First-principles data

Calculations on Bi12SiO20 (I23) with DFT (r2SCAN) yield a frequency of the strongest IR mode of 321 cm^-1, an intensity of the strongest IR band of 8779 km/mol, a combined IR intensity of all vibrational modes of 33972 km/mol and a maximum polar LO phonon wavenumber of 881 cm^-1.
With DFT (r2SCAN), we obtain for HfS2 (hafnium sulfide) (Fd-3m) a frequency of the strongest IR mode of 177 cm^-1, an intensity of the strongest IR band of 1008 km/mol, a combined IR intensity of all vibrational modes of 1920 km/mol and a maximum polar LO phonon wavenumber of 318 cm^-1.